Calculated properties

Calculations on SrIn2Cl4 in I-42d, #122 with r2SCAN+rVV10 yield a minimum optical vibrational frequency of -23 1/cm and a highest phonon frequency of 216 1/cm.